Simulation summary

We ran r2SCAN+rVV10 on B6Fe2La5 (R-3m) and found that its total spin moment per formula unit is 0.00 μB. When CoFeMn10Ni8 (I4/m) is calculated with PBEsol (remark: another spin order may be lower), the total spin moment per formula unit is 43.12 μB. We ran r2SCAN on C-type O3Y2 and found that its total spin moment is 0.00 μB/formula unit. When Cd8Cr4Lu (I4/mmm) is calculated with PBE, the total spin moment per formula unit is 0.00 μB. When Ca5Sb2Te2 (R-3m) is calculated with HSE06, the net magnetic moment per formula unit is 0.00 μB. We ran r2SCAN+U on CsMnO4Si (R-3m) (remark: the magnetic order is undecided) and found that its total spin moment is 4.00 μB per formula unit. We ran PBEsol on CrNTi2 (R3m) (remark: another spin order may be lower) and found that its magnetic moment per formula unit is 2.10 μB. When Nd2CuO4-type La2O4Pd is calculated with r2SCAN, the net moment per formula unit is 0.00 μB. When CuITe2 (P21/c) is calculated with r2SCAN+rVV10, the magnetic moment is 0.00 μB per formula unit. When Cu2SiSrTe4 (I-42m) is calculated with HSE06+D3, the total spin moment is 0.00 μB/formula unit. When Cr3KO8 (C2/m) is calculated with r2SCAN+U, the magnetic moment per formula unit is 0.00 μB. When GeSb3Zr2 (Pmc21) is calculated with r2SCAN, the magnetic moment per formula unit is 0.00 μB. When AsTeI (R3m) is calculated with HSE06+D3, the total magnetic moment per formula unit is 0.00 μB. We ran HSE06 on BiInO3 (Pcca) and found that its net magnetic moment is 0.00 μB per formula unit. When Zr3AsTe3 (P21/m) is calculated with PBEsol, the magnetic moment is 0.00 μB per formula unit. We ran r2SCAN on Zr24Au10C12AsP (P21/m) (remark: the magnetic order is undecided) and found that its total magnetic moment is 0.69 μB per formula unit.